| Formula | Space group | Theory | Result |
|---|---|---|---|
| ordered Mg<sub>0.25</sub>Cd<sub>0.75</sub>S<sub>0.25</sub>Se<sub>0.25</sub>Te<sub>0.5</sub> | Pmm2 | PBEsol | conventional cell volume (8 atoms) 237.4 Å³ |
| HfPtPdZn | I-4m2 | r2SCAN+rVV10 | cell volume V (Z = 2) 125.3 Å³; volume per atom 15.66 Å³ |
| Cu<sub>2</sub>GaAlSe<sub>4</sub> | Aem2 | r2SCAN | cell volume 698.5 Å³; number of formula units Z 4 |
| Cu4Zn2Sn2Se7S | P1 | PBEsol | conventional cell volume 355.4 Å³; number of atoms in the cell 16 |
| LiYPdSi | F-43m | PBEsol | unit cell volume 259.6 Å³; number of atoms in the cell 16 |
| monoclinic indium(II) selenide | C2/m | LDA | unit cell volume 199.5 Å³; number of formula units Z 4 |
| La<sub>3</sub>MnSb | P4mm | PBEsol | unit cell volume 136.4 Å³; number of atoms in the cell 5; volume per atom 27.28 Å³ |
| Cs4RbCuSb2 | R-3m | PBEsol | unit cell volume (hexagonal axes) 1010 Å³; number of atoms in the cell 24; volume per atom 42.07 Å³ |